Simulation summary

Compound  Functional  Remark  Result
tetragonal RuO₂(100)/cubic Bi₂Sn₂O₇(110)  r²SCAN+rVV10  this method failed a lab check: work of separation  work of separation 0.88 J/m²
cubic K₂O(111)/cubic ZnSe(110)  r²SCAN+rVV10  -  work of separation 0.224 J/m²; shortest distance across 3.27 Å; interface dipole -1.40 eV
cubic GaP(100)/hexagonal GaN(112̄0)  r²SCAN+rVV10  -  work of separation 1.81 J/m²; shortest distance across 1.92 Å; interface dipole -0.55 eV
Fm-3m LiF(100) on P-3m1 CaZn2P2(10-11), fit 2  r²SCAN+rVV10  -  work of separation 0.327 J/m²; shortest distance across 2.43 Å; interface dipole -0.739 eV
P42/mnm RuO2(110) on Cmce Ba2PdF6(100)  r²SCAN+rVV10  this method failed a lab check: work of separation  work of separation 1.95 J/m²
tetragonal SrHBr(001)/cubic BaSnO₃(100)  r²SCAN+rVV10  -  work of separation 0.491 J/m²; shortest distance across 2.91 Å; interface dipole -0.956 eV
R-3m RbHoSe2(0001) on Pnma Cd2GeAs4(100)  r²SCAN+rVV10  -  work of separation 0.349 J/m²; shortest distance across 3.47 Å; interface dipole -3.00 eV
C2/c SrSiO3(10-1) on I41/a HfGeO4(001)  r²SCAN+rVV10  -  work of separation 1.03 J/m²; shortest distance across 1.90 Å; interface dipole -1.04 eV
Cd(0001) coating on Sc₂Si₂O₇(111)  r²SCAN+rVV10  this method failed a lab check: a work of adhesion's change between two substrates  work of separation 0.490 J/m²; work of adhesion (at most twice the metal's surface energy) 0.493 J/m²; contact angle 85.8 degrees
cubic Co(111)/hexagonal CaAgAs(101̄0)  r²SCAN+rVV10  this method failed a lab check: work of separation  work of separation 2.49 J/m²
tetragonal Ba₂CaWO₆(112)/orthorhombic RuSb₂(010)  r²SCAN+rVV10  -  work of separation 0.77 J/m²; shortest distance across 2.04 Å; interface dipole -1.71 eV
hexagonal WS₂(0001)/orthorhombic InBr(010)  r²SCAN+rVV10  -  work of separation 0.303 J/m²; shortest distance across 3.31 Å; interface dipole 0.154 eV
P42/mnm MgSb2O6(100) on Fm-3m GeTe(100)  r²SCAN+rVV10  -  work of separation 0.96 J/m²; shortest distance across 1.81 Å; interface dipole 1.47 eV
cubic CuI(110)/orthorhombic Zn₂SnO₄(010) [spinel (110)]  r²SCAN+rVV10  -  work of separation 0.845 J/m²; shortest distance across 2.00 Å; interface dipole 0.328 eV
I-42d AgAlTe2(101) on I-42d ZnSnSb2(101), fit 2  r²SCAN+rVV10  -  work of separation 0.71 J/m²; shortest distance across 2.56 Å; interface dipole 0.53 eV
hexagonal LiPd(101̄0)/hexagonal RhTe(101̄0)  r²SCAN+rVV10  -  work of separation 2.06 J/m²; shortest distance across 2.65 Å; contact potential -0.24 eV
Nb(110) coating on Si-terminated V₃Si(111)  r²SCAN+rVV10  -  work of separation 4.28 J/m²; work of adhesion (at most twice the metal's surface energy) 4.28 J/m²; contact angle 43 degrees; spacing 1.69 Å
Os(0001) coating on Ta₂O₅(110)  r²SCAN+rVV10  this method failed a lab check: a work of adhesion's change between two substrates  work of separation 1.43 J/m²; work of adhesion (at most twice the metal's surface energy) 1.43 J/m²; contact angle 128 degrees
P63/mmc Hf2S(0001) on P63/mmc Ti(0001)  r²SCAN+rVV10  -  work of separation 4.03 J/m²; shortest distance across 2.79 Å; contact potential -0.201 eV
tetragonal ZrS(001)/trigonal CaSb₂O₆(101̄2)  r²SCAN+rVV10  this method failed a lab check: work of separation  work of separation 1.94 J/m²
cubic BN(110)/orthorhombic PbZrO₃(100)  r²SCAN+rVV10  -  work of separation 0.64 J/m²; shortest distance across 1.42 Å; interface dipole 0.63 eV
tetragonal LaSF(101)/cubic SrTiO₃(100), lattice match 2  r²SCAN+rVV10  -  work of separation 0.996 J/m²; shortest distance across 2.19 Å; interface dipole 0.395 eV
cubic HoTe(100)/hexagonal AlN(101̄0)  r²SCAN+rVV10  this method failed a lab check: work of separation  work of separation 1.25 J/m²
Ir(001) on OsB2(110) (ruthenium diboride structure)  r²SCAN+rVV10  -  work of separation 5.06 J/m²; work of adhesion (at most twice the metal's surface energy) 5.06 J/m²; contact angle 65 degrees; spacing 1.81 Å
cubic BaTe(100)/trigonal Sm₂O₂S(0001)  r²SCAN+rVV10  -  work of separation 0.51 J/m²; shortest distance across 2.76 Å; interface dipole 0.09 eV
orthorhombic BaB₂Se₆(001)/cubic Si(110), lattice match 2  r²SCAN+rVV10  -  work of separation 1.11 J/m²; shortest distance across 2.31 Å; interface dipole -0.876 eV
rhombohedral La₄Ti₃O₁₂(101̄4)/TiO₂(112) (I4₁/amd)  r²SCAN+rVV10  -  work of separation 1.51 J/m²; shortest distance across 1.87 Å; interface dipole -1.80 eV
cubic Na(100)/tetragonal PdHg(101), lattice match 2  r²SCAN+rVV10  -  work of separation 1.16 J/m²; shortest distance across 2.72 Å; contact potential -1.96 eV
rhombohedral BaTiO₃(112̄0)/cubic La₂O₃(110)  r²SCAN+rVV10  -  work of separation 1.91 J/m²; shortest distance across 1.90 Å; interface dipole 1.68 eV
Fm-3m Ag(110) on Pnma MoO3(100)  r²SCAN+rVV10  this method failed a lab check: work of separation  work of separation 0.800 J/m²
hexagonal Ti(101̄0)/tetragonal AgAlTe₂(110)  r²SCAN+rVV10  this method failed a lab check: work of separation  work of separation 2.32 J/m²
orthorhombic ZrSi(010)/cubic SrS(100)  r²SCAN+rVV10  this method failed a lab check: work of separation  work of separation 0.573 J/m²